Computed values

Q: What does DFT-r2SCAN give for BaSrPd4Ge2 (P-6m2)?
A: The bare Drude plasma energy is 5.84 eV, the minimum Drude plasma frequency over polarization directions is 0.98 eV, the lowest plasmon frequency is 10.39 eV, the plasmonic figure of merit −ε′/ε″ at 633 nm is 0.39, the solar absorptivity of the opaque material is 39 % and the VLT (10 nm film) is 48 %.

Task: estimate the DFT-r2SCAN result for Au₂Nb₂Rh (Immm, No. 71).
Answer: electron occupation of the 4d subshell per niobium atom 4.3, Nb 4d-band center vs. EF (occupied states) -2.28 eV, electron occupation of the 4d subshell per rhodium atom 8.2, Rh 4d-band center vs. EF (occupied states) -2.88 eV, electron occupation of the 5d subshell per gold atom 9.6 and Au 5d-band center vs. EF (occupied states) -5.13 eV

Q: What does DFT-r2SCAN give for CrSi₃Ti₄ (I4/mcm, No. 140)?
A: The ρ × λ (worst axis) is 34.5 ×10⁻¹⁶ Ω m².

Task: estimate the phonons alone in r2SCAN, at 300 K result for Al₇Sr₂Zn (P4̄m2, No. 115).
Answer: conduction-electron mean free path at room temperature calculated with r2SCAN plus any correction for spin-orbit interaction 14.0 nm and intrinsic (phonon-limited) resistivity ρ at room temperature 18.33 μΩ cm

Task: estimate the r2SCAN + spin-orbit coupling result for holes in Cs2Pd3Se4 (Fmmm) (remark: The undoped crystal's own electrons and holes change the coefficient by 10 μV/K or more up to 10¹⁸ per cm³ at 900 K, and the second set's often at heavier doping and lower temperature too. Those values hang on the gap, and on giving electrons and holes the same relaxation time. r2SCAN usually makes a gap too narrow. HSE06 gives these bands a gap of 1.80 eV).
Answer: maximum power factor per unit relaxation time (PF/τ) at room temperature 12 ×10¹⁰ W/(m K² s), maximum power factor per unit relaxation time (PF/τ) at 600 K 16 ×10¹⁰ W/(m K² s) and maximum power factor per unit relaxation time (PF/τ) at 900 K 16 ×10¹⁰ W/(m K² s)

Task: estimate the r2SCAN+rVV10 result for HgSnTe₄Tl₂ (I4̄2m, No. 121).
Answer: theoretical energy band gap 0.22 eV

Q: What does DFT-r2SCAN give for a single arsenic impurity atom in A15 trivanadium silicide (remark: it replaces Si)?
A: The solution energy at the solubility limit is 0.02 eV and the misfit volume ΔV is 1.1 Å³ per solute atom.

Q: What does DFT-r2SCAN give for BaCa₂Pd (Cmcm, No. 63)?
A: The average net Bader charge per Ba atom is 0.83 e, the average net Bader charge per Ca atom is 0.83 e and the average net Bader charge per Pd atom is -2.48 e.

Task: estimate the r2SCAN+rVV10 result for La₂₁.₄Si₁₅.₅O₆₃.₁ glass (remark: a learned potential made the glass).
Answer: density ρ 4.99 g/cm3

Q: What does DFT-r2SCAN give for Fe2Pd8Sb (C2/m)?
A: The electron occupation of the 3d subshell per iron atom is 6.4, the Fe 3d-band center vs. EF (occupied states) is -4.00 eV, the electron occupation of the 4d subshell per palladium atom is 9.4, the Pd 4d-band center vs. EF (occupied states) is -3.01 eV, the electron occupation of the 5s subshell per antimony atom is 1.6 and the Sb 5s-band center vs. EF (occupied states) is -10.22 eV.

Q: What does PBEsol+DMFT at 600 K with no U on the anions and a fixed double counting, paramagnetic give for Fe4GeP3 (Pm) (double counting: fixed, bands: pbesol, kelvin: 600)?
A: The gap in the paramagnetic DMFT spectral function is 0.0 eV, the DMFT quasiparticle mass enhancement m*/mb is 1.95, the γ per formula unit (DMFT) is 67.0 mJ/(mol K²), the DMFT long-time local moment along one axis in the paramagnetic state, maximum over sites is 0.58 μ_B and the max. local √⟨m_z²⟩ (DMFT) is 1.74 μ_B.

Task: estimate the HISS result for CoIn6 (P4/mmm) (-1% uniaxial strain along [100]).
Answer: density of states within about 0.2 eV of the Fermi energy 0.451 states/eV per atom, strain-induced change in total energy 0.510 meV/atom and longitudinal stress in uniaxial tension (+) or compression (−) -0.698 GPa

Task: estimate the DFT-r2SCAN result for BiF₇Ga₂O (Imm2, No. 44).
Answer: modulus of rigidity 18 GPa and modulus of elasticity 50 GPa

Q: What does DFT-r2SCAN give for Mg₃MnPd₄ (P4/mmm, No. 123)?
A: The slope of ln(magnetic moment) vs. ln(volume) is 0.20.

Task: estimate the vdW-DF-cx result for BaIrLa₂ (R3̄m, No. 166).
Answer: density of states within about 0.2 eV of the Fermi energy 0.932 states/eV per atom and average vF 3.182 10⁵ m/s

Task: estimate the DFT-r2SCAN result for AlCaMg₆ (Amm2, No. 38).
Answer: EFG tensor eigenvalue Vzz for Ca -0.35 ×10²¹ V/m², EFG asymmetry (Ca) 0.37, Ca quadrupolar coupling magnitude 0.347 MHz, maximum calcium nuclear quadrupole resonance (NQR) frequency 0.073 MHz, EFG tensor eigenvalue Vzz for Al -2.13 ×10²¹ V/m² and EFG asymmetry (Al) 0.43

Q: What does DFT-r2SCAN give for a neutral vacant Y site in CuScY (P31m, No. 157) (periodic cell with 27 atoms)?
A: The density of states within about 0.4 eV of the Fermi energy is 0.852 states/eV per atom.

Task: estimate the DFT-r2SCAN result for InLa₂N (Cmcm, No. 63).
Answer: L* 78, a* value -3, color parameter b* 10 and C* 10

Task: estimate the DFT-r2SCAN result for SrHgO2 (R-3m) (at 600 K).
Answer: κph ∥ a 4.3 W/mK, b-axis lattice thermal conductivity 4.3 W/mK and κph ∥ c 7.2 W/mK

Measurements on bulk HfSe2 (P-3m1) find a band gap of 1.13 eV.
Task: estimate the LDA+SOC result for an atomically thin sheet of CdI2-type hafnium(IV) selenide (1L nanosheet).
Answer: theoretical energy band gap 0.32 eV

Q: What does r2SCAN+rVV10 give for HgSe₂Si (I4/mcm, No. 140)?
A: The theoretical energy band gap is 0.00 eV.

Task: estimate the DFT-r2SCAN result for MgNSSc (P4/mmm, No. 123).
Answer: mean atomic volume 14.3 Å³ per atom

Task: estimate the DFT-HSE06 result for N replacing O in B₆Ba₆O₁₈SrZr (R3̄, No. 148) (on the 18f position with (x, y, z) = (0.04, 0.15, 0.38)).
Answer: (+1/0) defect level above the top of the valence band 0.86 eV, (+1/0) defect level below the bottom of the conduction band 5.01 eV, (0/-1) defect level above the top of the valence band 2.12 eV and (0/-1) defect level below the bottom of the conduction band 3.76 eV

Task: estimate the DFT-r2SCAN result for Co₃Pt (C2/m, No. 12).
Answer: real relative permittivity (n² − k²) at 633 nm -12 and imaginary part of the dielectric constant at a wavelength of 633 nm 23